Calculated properties

DFT-r2SCAN run on AuGaSn (P-6m2) finished: magnetic moment per atom = 0.0 μB per atom